Calculated properties

r²SCAN+rVV10 run on monoclinic Y4PdTe2Se (P2/m, No. 10) finished: energy of formation = -1.51 eV per atom
r²SCAN run on tetragonal MgHfPt (P4/nmm, No. 129) finished: states at the Fermi level = 0.57 per eV per atom
r²SCAN run on NbV2Mo (P4/mmm) finished: reflectance (450 nm) = 57 %, reflectance (550 nm) = 61 %, reflectance (633 nm) = 59 %, reflectance (650 nm) = 59 %
GGA-PBEsol run on tetragonal Ag3Ga2AlS6 (I-4, No. 82) finished: computed band gap = 1.24 eV
r²SCAN run on Y4N3 (R-3m) finished: lattice constant a = 3.488 Å, lattice constant c = 34.59 Å, density = 5.436 g/cm³, mean distance to the nearest neighbour = 2.383 Å, shortest distance between two atoms = 2.348 Å
r²SCAN run on zinc-blende GaAs (F-43m, No. 216), Va_{Ga}-B_{Ga} pair (remark: B_Ga–v_Ga can rearrange into a lower defect) finished: transition level above valence band (-1/-2) = 0.34 eV, transition level above valence band (-2/-3) = 0.60 eV
r²SCAN run on trigonal Mo2C (P-31m, No. 162) finished: mean linear thermal expansion (100 K) = 2.9 ppm/K, mean linear thermal expansion (200 K) = 4.7 ppm/K, mean linear thermal expansion (300 K) = 5.6 ppm/K, mean linear thermal expansion (400 K) = 6.1 ppm/K, mean linear thermal expansion (500 K) = 6.4 ppm/K, mean linear thermal expansion (700 K) = 6.7 ppm/K [measured: Mo2C (phase not stated): linear thermal expansion coefficient 8 10⁻⁶/K]
PET-OMAD-S (machine-learned potential) run on tetragonal SnGe3C6 (I-4m2, No. 119) finished: lowest optical phonon at the zone centre (negative if imaginary) = 90.81 cm⁻¹
r²SCAN run on orthorhombic MgCoSn2 (Cmcm, No. 63) finished: density = 6.987 g/cm³, mean distance to the nearest neighbour = 2.668 Å, lattice constant a = 3.950 Å, lattice constant b = 9.912 Å, lattice constant c = 7.787 Å, mean distance from the Co site to its 9 nearest neighbours = 2.727 Å
GGA-PBEsol run on monoclinic Tl2ReCl2Br4 (C2/m, No. 12), (110) surface, film thickness 5.7 Å (remark: not the ground state) finished: largest spin moment on one atom = 1.862 μB
r²SCAN+rVV10 run on a-Si14Hf10.7Ge8.7O66.7 (remark: a learned potential made the glass; the cells have voids) finished: mean Born charge (Ge) = 3.34 e, mean Born charge (Hf) = 4.40 e, mean Born charge (O) = -1.86 e, mean Born charge (Si) = 3.40 e
r²SCAN run on monoclinic Zn2WO4 (C2/c, No. 15) finished: energy above hull = 92 meV/atom, cohesive energy = 4.94 eV/atom, density = 6.72 g/cm³, formation energy with spin-orbit coupling = -1.751 eV/atom
r²SCAN+rVV10 run on trigonal Sr3Ni2Cu2Sb4 (P-3m1, No. 164) finished: electrons per atom (filled shells, Sb 5p) = 4.3, band centre from the Fermi level (filled shells, Sb 5p) = -2.84 eV
r²SCAN+U run on cubic Sr2MnCrO6 (Fm-3m, No. 225) finished: states at the Fermi level = 0.19 per eV per atom
r²SCAN run on tetragonal Ti5IrZn4 (P4/mmm, No. 123) finished: plasma frequency = 2.65 eV, rms Fermi velocity = 2.73 ×10⁵ m/s, resistivity times mean free path = 20.2 ×10⁻¹⁶ Ω m², lowest plasma frequency = 1.29 eV, highest plasma frequency = 3.12 eV, resistivity times mean free path along best axis = 15.2 ×10⁻¹⁶ Ω m²
r²SCAN run on monoclinic Y3ScRh (C2/m, No. 12) finished: mean Bader basin volume (Y) = 26.3 Å³, mean Bader basin volume (Sc) = 23.3 Å³, mean Bader basin volume (Rh) = 39.4 Å³
r²SCAN run on Y2Co2Zn (Immm) finished: resistivity times mean free path along worst axis = 20.2 ×10⁻¹⁶ Ω m², spin polarisation of current = 49 %
r²SCAN shifted to the HSE06 gap run on orthorhombic Eu(BH4)2 (Fdd2, No. 43) finished: onset of direct absorption at 1 per μm = 3.05 eV, computed onset above band gap = 0.13 eV, onset of direct absorption at 10 per μm = 3.49 eV, direct absorption at 589 nm = 0.00 per μm, efficiency of an ideal solar cell 0.5 μm thick by direct absorption = 3.8 %
r²SCAN run on monoclinic ZrTi4Rh (C2/m, No. 12) finished: energy of formation = -0.28 eV per atom
r²SCAN run on monoclinic CaMo2O7 (P2_1, No. 4) finished: electron mass (at 5° from the normal to the bc plane) = 7.2 m_e, electron mass (along b) = 21 m_e, electron mass (at 5° from c) = 33 m_e
r²SCAN-L run on tetragonal CaAgCuSi2 (I-4m2, No. 119) finished: computed band gap = 0.00 eV
HSE06 run on Pd2CuSn (I4/mmm), -1.5% biaxial strain in the (010) plane finished: density of states within about 0.2 eV of the Fermi level = 0.303 states/eV per atom, mean Fermi velocity = 10.02 10⁵ m/s, mean in-plane stress, positive in tension = -1.252 GPa
r²SCAN+rVV10 shifted to the HSE06 gap run on monoclinic CsNbSBr4 (C2, No. 5) finished: refractive index at long wavelengths = 2.14, electronic permittivity = 4.58, refractive index at 589 nm = 2.29, birefringence at long wavelengths = 0.114, birefringence at 589 nm = 0.132, Abbe number = 8.6
r²SCAN+rVV10 run on hexagonal BaSrAs2 (P-62m, No. 189) finished: energy above hull = 41 meV/atom, cohesive energy = 3.83 eV/atom, density = 4.68 g/cm³
r²SCAN+rVV10 run on monoclinic Rb2SnSbH (P2_1/m, No. 11) finished: mean electron mass = 0.21 electron masses
HSE06 run on tetragonal HfTi2Pt4Sb4 (I-42m, No. 121), (001) surface, terminated by a half-occupied layer of Pt over Sb, from the bulk band edges finished: surface electron affinity = 3.28 eV
SevenNet-l3i5 (machine-learned potential) run on rhombohedral K2TlAsI6 (R3, No. 146) finished: elastic constant C44 = 2.18 GPa, Poisson's ratio (Hill average) = 0.364, longitudinal speed of sound in a polycrystal = 1.332 km/s, transverse speed of sound in a polycrystal = 0.615 km/s, elastic Debye temperature = 56.56 K
r²SCAN run on orthorhombic Na2ZnSi2O6 (Fdd2, No. 43) finished: bulk modulus = 62 GPa
r²SCAN run on WRu5Si4 (P4/mmm), (103) surface finished: surface energy = 2.41 J/m²
r²SCAN run on tetragonal Th2CN (P4/mmm, No. 123) finished: density = 11.06 g/cm³, energy above competing phases = 8 meV/atom, cohesive energy = 7.17 eV/atom, states at Fermi level = 0.41 per eV per atom
r²SCAN run on rhombohedral LaBN2 (R-3m, No. 166), under biaxial strain of -1.5% in the (10-10) plane finished: lowest optical phonon at the zone centre (negative if imaginary) = 206.2 cm⁻¹, mean lattice thermal conductivity at 300 K = 16.60 W/(m K), lattice thermal conductivity across the c axis at 300 K = 16.78 W/(m K), lattice thermal conductivity along the c axis at 300 K = 16.23 W/(m K), mean lattice thermal conductivity at 300 K with a single isotope of each element = 16.67 W/(m K)
r²SCAN run on monoclinic YNiZn3 (P2_1/m, No. 11) finished: energy of formation = -0.32 eV per atom